DFT results

crystal, space group, case, functional, result
inverse spinel copper(II) gallate, Imma, 300 K, r2SCAN, phonon frequency below which 50% of the heat is carried for a grain size of 100 nm 105 1/cm; phonon frequency below which 90% of the heat is carried for a grain size of 100 nm 263 1/cm
Gd2Cl3, C2/m, at 600 K, r²SCAN+rVV10, phonon frequency below which 50% of the heat is carried for a grain size of 100 nm 50 1/cm; phonon frequency below which 90% of the heat is carried for a grain size of 100 nm 93 1/cm
rhombohedral NaHoS2, R-3m, 300 K, r2SCAN, phonon frequency below which 50% of the heat is carried for a grain size of 100 nm 78 1/cm; phonon frequency below which 90% of the heat is carried for a grain size of 100 nm 158 1/cm
tetragonal CaBe2N2, I4/mcm, 600 K, r2SCAN, phonon frequency below which 50% of the heat is carried for a grain size of 100 nm 331 1/cm; phonon frequency below which 90% of the heat is carried for a grain size of 100 nm 615 1/cm
cubic Pt2Sc2O7, Fd-3m, 600 K, r2SCAN, phonon frequency below which 50% of the heat is carried for a grain size of 100 nm 81 1/cm; phonon frequency below which 90% of the heat is carried for a grain size of 100 nm 195 1/cm
Er2(SeO3)3, P-1, at 600 K, r2SCAN, phonon frequency below which 50% of the heat is carried for a grain size of 100 nm 39 1/cm; phonon frequency below which 90% of the heat is carried for a grain size of 100 nm 177 1/cm
α-hafnium oxide phosphate, C2/m, 300 K, r2SCAN, phonon frequency below which 50% of the heat is carried for a grain size of 100 nm 72 1/cm; phonon frequency below which 90% of the heat is carried for a grain size of 100 nm 176 1/cm
tetragonal MgMnInO4, P4122, 600 K, r²SCAN+U, phonon frequency below which 50% of the heat is carried for a grain size of 100 nm 70 1/cm; phonon frequency below which 90% of the heat is carried for a grain size of 100 nm 190 1/cm
monoclinic lanthanum orthophosphate, -, 600 K, r2SCAN, phonon frequency below which 50% of the heat is carried for a grain size of 100 nm 68 1/cm; phonon frequency below which 90% of the heat is carried for a grain size of 100 nm 484 1/cm
monoclinic CaCoSi2O6, C2/c, 600 K, r²SCAN+U, phonon frequency below which 50% of the heat is carried for a grain size of 100 nm 112 1/cm; phonon frequency below which 90% of the heat is carried for a grain size of 100 nm 476 1/cm
monoclinic Sc3AsTe3, P21/m, 300 K, r²SCAN+rVV10, phonon frequency below which 50% of the heat is carried for a grain size of 100 nm 59 1/cm; phonon frequency below which 90% of the heat is carried for a grain size of 100 nm 136 1/cm
cubic CuGaCr4Se8, F-43m, 600 K, r2SCAN, phonon frequency below which 50% of the heat is carried for a grain size of 100 nm 58 1/cm; phonon frequency below which 90% of the heat is carried for a grain size of 100 nm 122 1/cm
double perovskite strontium aluminum niobate, -, 300 K, r2SCAN, phonon frequency below which 50% of the heat is carried for a grain size of 100 nm 167 1/cm; phonon frequency below which 90% of the heat is carried for a grain size of 100 nm 385 1/cm
Ba2VN3, Cmce, at 600 K, r2SCAN, phonon frequency below which 50% of the heat is carried for a grain size of 100 nm 78 1/cm; phonon frequency below which 90% of the heat is carried for a grain size of 100 nm 480 1/cm
rhombohedral GaRuF6, R-3, 600 K, r2SCAN, phonon frequency below which 50% of the heat is carried for a grain size of 100 nm 83 1/cm; phonon frequency below which 90% of the heat is carried for a grain size of 100 nm 222 1/cm
tetragonal Ca11(CN2)2N6, P42/mnm, 300 K, r2SCAN, phonon frequency below which 90% of the heat is carried for a grain size of 100 nm 277 1/cm
trigonal Ba5Ir2O9, P321, 600 K, r2SCAN, phonon frequency below which 50% of the heat is carried for a grain size of 100 nm 42 1/cm; phonon frequency below which 90% of the heat is carried for a grain size of 100 nm 160 1/cm
orthorhombic Ca3TaN3, Cmcm, 300 K, r2SCAN, phonon frequency below which 50% of the heat is carried for a grain size of 100 nm 81 1/cm; phonon frequency below which 90% of the heat is carried for a grain size of 100 nm 263 1/cm
α-trizinc bis(orthophosphate), C2/c, 600 K, r2SCAN, phonon frequency below which 50% of the heat is carried for a grain size of 100 nm 52 1/cm; phonon frequency below which 90% of the heat is carried for a grain size of 100 nm 194 1/cm
orthorhombic MnTi2SbO8, Cmmm, 600 K, r²SCAN+U, phonon frequency below which 50% of the heat is carried for a grain size of 100 nm 134 1/cm; phonon frequency below which 90% of the heat is carried for a grain size of 100 nm 353 1/cm
monoclinic NiP2S6, C2, 300 K, r²SCAN+rVV10, phonon frequency below which 50% of the heat is carried for a grain size of 100 nm 68 1/cm; phonon frequency below which 90% of the heat is carried for a grain size of 100 nm 131 1/cm
Ba2SrBi2, Cmc21, at 600 K, r²SCAN+rVV10, phonon frequency below which 50% of the heat is carried for a grain size of 100 nm 21 1/cm; phonon frequency below which 90% of the heat is carried for a grain size of 100 nm 59 1/cm
K2CdCr2O8·2H2O, P-1, at 300 K, r2SCAN, phonon frequency below which 50% of the heat is carried for a grain size of 100 nm 49 1/cm; phonon frequency below which 90% of the heat is carried for a grain size of 100 nm 151 1/cm
CaNi(AsO4)(OH), P212121, at 600 K, r²SCAN+U, phonon frequency below which 50% of the heat is carried for a grain size of 100 nm 70 1/cm; phonon frequency below which 90% of the heat is carried for a grain size of 100 nm 149 1/cm